Simulation summary

Within DFT (r2SCAN), Li substituting for Al in Pt2CuAl [No. 123] (12.5% Li) is found to have a lattice constant a of 3.969 Å, a lattice constant c of 3.477 Å, a mean distance from the doped site to its 12 nearest neighbours of 2.701 Å and a change in volume per atom of -0.412 %.

C6H5N2Cl [No. 2] was studied in r2SCAN+rVV10, where its gap slope with pressure equals 85.8 meV/GPa, its calculated gap slope with log volume equals -1.14 eV, its calculated least direct gap slope with log volume equals -0.96 eV and its hydrostatic bulk modulus equals 13.2 GPa.